Fe3Co2Ni (space group P4/mmm); PBEsol; unit cell volume 66.61 Å³; number of formula units Z 1
SnGe6Se3S2Te2 (space group Imm2); PBEsol; unit cell volume 650.5 Å³; number of atoms in the cell 28; volume per atom 23.23 Å³